Calculated properties

Within r2SCAN, Y5RuAu2 (#55) is found to have a bulk modulus of 72 GPa.